La2Br5 [P2_1/m, no. 11] by r²SCAN+rVV10 -> vibrational free energy (50 K) 19 meV/atom, vibrational free energy (100 K) 12 meV/atom, vibrational free energy (200 K) -16 meV/atom, vibrational free energy (298 K) -56 meV/atom, vibrational free energy (600 K) -223 meV/atom, vibrational free energy (1000 K) -505 meV/atom
Fm-3m Ag(111) on Pmc21 AlGaN2(010) [wurtzite (10-10)] by r²SCAN+rVV10 -> shortest distance across 2.29 Å, interface dipole -0.153 eV
Er2Se3O9 [P-1, no. 2], 600 K by DFT-r2SCAN -> frequency below which heat is carried in 100 nm grains (50%) 39 cm-1, frequency below which heat is carried in 100 nm grains (90%) 177 cm-1
Cr2P3O12 [R-3, no. 148] by r²SCAN+U -> plasma frequency 0.70 eV, rms Fermi velocity 0.94 ×10⁵ m/s, resistivity times mean free path 103 ×10⁻¹⁶ Ω m², lowest plasma frequency 0.59 eV, highest plasma frequency 0.75 eV, resistivity times mean free path along best axis 91.8 ×10⁻¹⁶ Ω m²
CuCa2O3 [Immm, no. 71], +2% (100) biaxial strain by DFT-HSE06 -> lowest optical phonon at the zone centre (negative if imaginary) 154.0 cm⁻¹
Ga5MgSc4 [P4/mmm, no. 123] by DFT-r2SCAN -> shear modulus 27.9 GPa, Young's modulus 74.6 GPa, Poisson ratio 0.34, density 4.93 g/cm³, hydrostatic bulk modulus 76.0 GPa, universal anisotropy index 5.9
InPd2Hf [P4/mmm, no. 123] by MS-B86bl -> volume 18.0 Å³/atom
AlHg2AgS4 [I-42m, no. 121], Ag antisite on the Hg site, defect formation energy minimized over growth conditions by r²SCAN with HSE06 band edges -> formation energy with Fermi level at valence band top (charge +3) 0.94 eV, formation energy with Fermi level at valence band top (charge 0) 0.94 eV, formation energy with Fermi level at valence band top (charge -1) 1.17 eV
Ir3VHf4 [I4/mmm, no. 139] by DFT-r2SCAN -> permittivity at 633 nm (ε1) 5.4, permittivity at 633 nm (ε2) 22
Co3TeO8 [P63mc] by r²SCAN+U -> mean Bader charge (Co) 1.57 e, mean Bader charge (Te) 3.35 e, mean Bader charge (O) -1.01 e
Ra2PtCmO6 [Fm-3m, no. 225] by DFT-r2SCAN -> plasma frequency 1.35 eV, rms Fermi velocity 0.96 ×10⁵ m/s, resistivity times mean free path 30.0 ×10⁻¹⁶ Ω m², spin polarisation of current 100 %
Ni9MnTa2 [P4/mmm, no. 123] by r²SCAN + spin-orbit coupling -> magnetic anisotropy constant -0.35 MJ/m³
FeP2(101) on a NaInSe2(10-14) substrate by r²SCAN+rVV10 with HSE06 band edges -> valence offset (film less substrate) 0.458 eV, conduction offset (film less substrate) 0.291 eV
MgPr2Sb4 [P-4m2, no. 115] by r²SCAN+rVV10 -> density 6.32 g/cm³, energy above competing phases 23 meV/atom, states at Fermi level 0.25 per eV per atom
Au(111) on BiOCl(001) (matlockite structure) by r²SCAN+rVV10 with HSE06 band edges -> electron barrier 0.37 eV
ordered GeSe0.5Te0.5 [Pmc2_1, no. 26] by OFR2 (remark: doubtful: it includes the strain energy of another functional's geometry) -> energy of formation -0.09 eV/atom